compound; space group; functional; remark; lowest plasmon energy for the electric field along the most conductive direction or averaged over directions [eV]
orthorhombic Ge5Mg4Pt5Zn; #62; r2SCAN, for the best-conducting or the mean polarisation; above a zero of ε1 at 2.22 eV that is too damped to count; 19.01